DFT results

## trigonal BaSrPd$_2$P$_2$ in P$\bar{3}$m1
PET-OMat-S (machine-learned potential) results
cell volume V (6 atoms): 141.8 Å³
volume per atom: 23.63 Å³

## WAl3 in Pm-3m
SevenNet-l3i5 (machine-learned potential) results
unit cell volume (Z = 1): 59.57 Å³
volume per atom: 14.89 Å³

## hexagonal barium magnesium fluoride in P$\bar{6}$2m
r2SCAN results
unit-cell volume: 264.1 Å³
number of formula units Z: 3
volume per atom: 14.67 Å³

## SrYCuTe3 in Cmcm
r2SCAN+rVV10 results
cell volume V: 705.1 Å³
number of formula units Z: 4

## Ni3In in P63/mmc
MACE-MPA-0 (machine-learned potential) results
unit cell volume (Z = 2): 104.4 Å³

## D022 TaAl3 in I4/mmm
r2SCAN results
volume of the unit cell (8 atoms): 125.1 Å³

## cubic BaCaSn$_2$O$_6$ in Fm$\bar{3}$m
SevenNet-0 (machine-learned potential) results
volume of the conventional unit cell: 563.8 Å³
number of formula units Z: 4

## Al15V3W22O96 in P1
r2SCAN results
volume of the conventional unit cell: 2081 Å³
number of formula units Z: 1